First-principles data

When AlAs$_{2}$In$_{2}$Sb [Imm2, #44] is calculated with DFT (r2SCAN), the energy of formation is -0.36 eV per atom.
We ran r²SCAN+rVV10 on C7H13EuN2O12 [P-1] and found that its elastic constant (C45) is -1.4 GPa, its elastic constant (C46) is -1.2 GPa and its elastic constant (C56) is 0.2 GPa.
We ran r²SCAN + spin-orbit coupling on CoFeGaSi [F-43m, #216] and found that its orbital moments (spins along c, Co) is 0.012 μB.
We ran B3PW91 on CCl3F3Ge [C2/m] and found that its theoretical smallest direct gap is 6.611 eV.